DFT results

Task: estimate the HSE06 + spin-orbit coupling result for holes in NaAl(CO3)(OH)2 (space group Imma) (remark: The holes are so heavy that they may hop rather than move in bands, which the calculation assumes).
Answer: Seebeck coefficient at 900 K (doping 1e+18 per cm³) 832 μV/K, Seebeck coefficient at 900 K (doping 1e+19 per cm³) 634 μV/K, Seebeck coefficient at 900 K (doping 1e+20 per cm³) 436 μV/K and Seebeck coefficient at 900 K (doping 1e+21 per cm³) 235 μV/K

Q: What does DFT-HSE06 give for VMnAl₂ (space group P4/mmm, tetragonal)?
A: The density of states within about 0.2 eV of the Fermi level is 0.400 states/eV per atom, the spin polarisation near the Fermi level is -40.34 % and the largest spin moment on one atom is 3.325 μB.

Task: estimate the r2SCAN with hybrid band edges result for Zr₀.₉Ta₀.₁O₂.₀₅ on GaN (remark: a learned potential made the glass; this method failed a lab check: barrier for electrons).
Answer: electron barrier 1.28 eV

Task: estimate the PBEsol+DMFT result for Zr₂NiSbP (space group P6₃/mmc, hexagonal).
Answer: largest lasting moment of a d shell in the paramagnet 0.018 μB, largest instantaneous moment of a d shell 0.985 μB and mass enhancement of the quasiparticles 1.035

Task: estimate the r2SCAN+rVV10 with HSE06 band edges result for I on Te's site in SiAsTe3 (space group R-3) (in the growth that favours it most) (remark: further charges may be stable).
Answer: formation energy with Fermi level at valence band top (charge +1) 0.80 eV and formation energy with Fermi level at valence band top (charge -1) 2.80 eV

Task: estimate the DFT-r2SCAN result for ScRh₄CuGa₂ (space group P4/mmm, tetragonal).
Answer: unscreened plasma energy of free electrons 3.90 eV, least unscreened plasma energy over polarisations 3.55 eV, lowest plasmon 13.89 eV, sunlight absorbed by an opaque piece 46 %, daylight through a 10 nm film 20 % and width of hyperbolic range 0.00 eV

Q: What does r2SCAN+rVV10 give for a (101̄0) slab of Sc₂OS (space group P6₃/mmc, hexagonal)?
A: The surface energy is 1.37 J/m2.

Q: What does r2SCAN+rVV10 give for Rb2AgU3S8 (space group Cm)?
A: The computed least direct gap is 0.14 eV and the computed band gap with spin-orbit coupling is 0.00 eV.